Calculated properties

Within G0W0 from r²SCAN, before the exciton, LiBC4N4 [P-43m] is found to have a theoretical G₀W₀ quasiparticle gap (excitonic effects neglected) of 10.88 eV.
Within G0W0 from r²SCAN, before the exciton, BC20BrF14 [P-1] is found to have a theoretical G₀W₀ quasiparticle gap (excitonic effects neglected) of 4.05 eV.